Calculated properties

| Compound | Symmetry | Case | measured | Theory | Remark | Result |
|---|---|---|---|---|---|---|
| LiLaZn2Ge2 | P-3m1 | - | - | r²SCAN | - | interband ε2 (0.5 eV) 21; interband ε2 (0.75 eV) 21; interband ε2 (1 eV) 18; interband ε2 (1.25 eV) 19; interband ε2 (1.5 eV) 26; interband ε2 (2 eV) 20 |
| amorphous Hf60Sr33Ti7 oxide | - | - | - | r2SCAN+rVV10 | a learned potential made the glass | electronic dielectric constant 3.85; static dielectric constant 16.9 |
| CdSiP2 | I-42d | +2.4% uniaxial strain along [110] | unstrained CdSiP2 (I-42d): refractive index 3.379 (at 632.8 nm, along c, 300 K) | GGA-PBEsol | doubtful | mean electronic relative permittivity 11.13; long-wavelength refractive index (mean over directions) 3.337 |
| CeCoCl6 | P-1 | - | - | r2SCAN+U+rVV10 | - | energy above hull 61 meV/atom; density 3.34 g/cm³ |
| amorphous Si₄N₂O₅ | - | Bi on the Si site, mean over sites | - | HSE | this method failed its lab check in oxides; a learned potential made the glass; HSE06 spreads holes too much in silica; only 2 of 6 sites gave a value | effective correlation energy U (charge 0) 0.50 eV; effective correlation energy U (charge -1) 4.03 eV |
| BaS₂Sn | #14 | (001)-oriented surface, S termination above Sn, from the bulk band edges | - | HSE | - | surface electron affinity 2.2 eV |
| AsCdGaS | #160 | at 600 K | - | r²SCAN | - | lattice thermal conductivity 5.9 W/(m K); isotopically pure lattice thermal conductivity 6.0 W/(m K); lattice thermal conductivity in 100 nm grains 3.6 W/(m K); lattice thermal diffusivity 3.5 mm²/s; isochoric heat capacity 1.70 MJ/(m³ K); heat capacity weighted anharmonic linewidth percent of frequency 2.3 |
| β-mercuric sulfide | #216 | interstitial H atom | - | HSE | - | transition level above valence band (+1/0) 0.39 eV; transition level below conduction band (+1/0) 0.00 eV |
| Cu3AgZn | C2/c | - | - | r²SCAN | - | volume 13 Å³/atom |
| BaSrCaWO6 | P222 | - | - | r²SCAN | - | distance to the next valence band 0.00 eV |
| Pd₉SnY₂ | #123 | - | - | r²SCAN | - | formation energy -0.8 eV/atom |
| BeCd₅O₆ | #156 | - | - | r²SCAN | - | formation energy -1.3 eV/atom |
| CuMg₂O₈Ta₂ | #15 | - | - | r2SCAN+U | - | energy above hull 55 meV/atom; density 6.93 g/cm³; formation energy with spin-orbit coupling -2.789 eV/atom |
| AsBaCdF | #129 | - | - | HSE06 + spin-orbit coupling | - | undoped conductivity over relaxation time (a, 900 K) 0.00065 ×10¹⁸ per Ω m s; undoped conductivity over relaxation time (c, 900 K) 4.4e-05 ×10¹⁸ per Ω m s |
| scheelite-type lanthanum arsenate | - | Sb on the As site, 1 in 10 | - | HISS+SOC | doubtful: the cell isn't fully relaxed | theoretical widest gap near the Fermi level 6.959 eV; theoretical gap between filled and empty levels 6.959 eV |
| ZrPd2Cd | Fm-3m | - | - | r²SCAN | - | formation energy -0.6 eV/atom |